Calculated properties

DFT (PBEsol) run on Au2WSe (space group R-3m) finished: density = 13.99 g/cm³, mean distance to the nearest neighbour = 2.658 Å, lattice constant a = 3.775 Å, mean distance from the W site to its 6 nearest neighbours = 2.624 Å